When FrCsPtSb₂ (space group #63) is calculated with r2SCAN+rVV10, the conventional cell volume (Z = 4) is 780.8 Å³.

We ran r2SCAN on In₈PbSn₂ (space group #139) and found that its volume of the unit cell (Z = 2) is 593.8 Å³.

We ran HISS on ReCoGe (space group P63/mmc) and found that its volume of the unit cell (Z = 2) is 74.58 Å³.

When Sc₄AlInN₆ (space group #12) is calculated with CHGNet 0.3.0 (machine-learned potential), the volume of the unit cell (Z = 2) is 268.3 Å³.

When K₂HfTaO₆ (space group #139) is calculated with PET-OMAD-S (machine-learned potential), the unit cell volume is 267.1 Å³ and the number of atoms in the cell is 20.

When Na₂Cu₂(P₂O₇)F₂ (space group #15) is calculated with r2SCAN, the conventional cell volume (60 atoms) is 695.4 Å³ and the volume per atom is 11.59 Å³.

When ordered Ba₀.₇₅Sr₀.₂₅Se₀.₇₅Te₀.₂₅ (space group #71) is calculated with PBEsol, the cell volume (16 atoms) is 572.1 Å³ and the volume per atom is 35.76 Å³.

We ran r2SCAN on Ba₂Pt (space group #164) and found that its unit cell volume is 138.4 Å³ and its number of atoms in the cell is 3.

We ran r2SCAN on YAlTeO₆ (space group #149) and found that its unit cell volume (9 atoms) is 106.7 Å³.

We ran r2SCAN on Zr₄V₃CrAs₄ (space group #11) and found that its unit cell volume is 402.2 Å³, its number of atoms in the cell is 24 and its volume per atom is 16.76 Å³.

We ran HSE06 on BaSrCa₂Bi₂O (space group #107) and found that its volume of the unit cell (14 atoms) is 424.3 Å³.

When UAu₂Ga₂ (space group #139) is calculated with PBE, the cell volume is 205.4 Å³ and the number of formula units Z is 2.

We ran r2SCAN on Y3Se2 (space group Pnma) and found that its cell volume V is 491.8 Å³, its number of formula units Z is 4 and its volume per atom is 24.59 Å³.

We ran PBE0 on Ca₁₅Rh(O₂)₁₆ (space group #139) and found that its volume of the conventional unit cell (96 atoms) is 1181 Å³.

We ran r2SCAN+U+rVV10 on FeThI₅Br (space group #1) and found that its conventional cell volume is 314.7 Å³, its number of atoms in the cell is 8 and its volume per atom is 39.34 Å³.

We ran WC on RbLi₂P (space group #166) and found that its unit-cell volume (hexagonal axes) is 281.4 Å³ and its number of atoms in the cell is 12.

We ran r2SCAN on Mn₄CoNiPt₂ (space group #123) and found that its unit cell volume is 109.9 Å³ and its number of formula units Z is 1.

We ran r2SCAN on LaAl₃N₄ (space group #121) and found that its cell volume V is 200.5 Å³ and its number of formula units Z is 2.

We ran PBE on KVI3 (space group P63/mmc) and found that its unit cell volume is 381.4 Å³, its number of atoms in the cell is 10 and its volume per atom is 38.14 Å³.

We ran PBEsol on CuSbC₂O₆ (space group #148) and found that its unit cell volume (hexagonal axes) is 331.6 Å³ and its number of formula units Z is 3.

When InAm2SbO7 (space group Imma) is calculated with r2SCAN, the volume of the unit cell is 595.3 Å³ and the number of atoms in the cell is 44.

We ran SevenNet-l3i5 (machine-learned potential) on Ti₄MoAl₃ (space group #123) and found that its volume of the conventional unit cell (Z = 1) is 128.5 Å³.

When TiSiC₂ (space group #186) is calculated with PBE, the unit cell volume is 94.67 Å³, the number of formula units Z is 2 and the volume per atom is 11.83 Å³.

We ran PET-OMat-S (machine-learned potential) on Heusler ScNi₂Ga and found that its volume of the conventional unit cell (16 atoms) is 221.0 Å³.